Simulation summary

PET-OMAD-S (machine-learned potential) run on sodium lithium iodide Na3LiI4 (Pm-3m, no. 221) finished: unit cell volume = 250.1 Å³, number of formula units Z = 1
r²SCAN run on titanium nickel telluride TiNi5Te2 (I4/mmm, no. 139) finished: unit cell volume = 266.9 Å³, number of formula units Z = 2
r2SCAN+rVV10 run on intermetallic PrPd2Sn4 (Pnma, no. 62) finished: unit cell volume (Z = 4) = 635.3 Å³
r2SCAN+rVV10 run on Zr2CBi2 (P-3m1) finished: unit cell volume (5 atoms) = 112.9 Å³
GGA-PBEsol run on zirconium cobalt boride ZrCo3B2 (P6/mmm, no. 191) finished: unit cell volume (Z = 1) = 60.14 Å³
r2SCAN+rVV10 run on lithium lanthanum antimonide Li3LaSb2 (P-3m1, no. 164) finished: unit cell volume = 137.7 Å³, number of formula units Z = 1
r²SCAN run on yttrium copper arsenide YCu2As2 (P-3m1, no. 164) finished: unit cell volume (5 atoms) = 92.90 Å³
EAM (force field) run on intermetallic CoNi2Cu (R-3m, no. 166) finished: unit cell volume (hexagonal axes, 12 atoms) = 134.1 Å³